Computed values

According to r²SCAN+rVV10, CaSeO4·2H2O (C2/c) (remark: without LO-TO splitting) has a highest phonon wavenumber at q = 0 (without LO–TO splitting) of 3576 cm-1. At the r2SCAN level, ordered Nb$_{0.25}$Ta$_{0.75}$ (Immm, #71) (pressurized to 8 GPa) (remark: without LO-TO splitting) shows a highest phonon wavenumber at q = 0 (without LO–TO splitting) of 206 cm-1.